Calculated properties

compound; space group; method; remark; cell volume V [Å³]; number of formula units Z
HfPd; Pmma, no. 51; PET-OMAD-S (machine-learned potential); doubtful: it relaxed to a cell whose proportions differ from the given one's by over 8%; 70.09; 2
GeSi7; I-42m; r²SCAN; -; 326.4; 2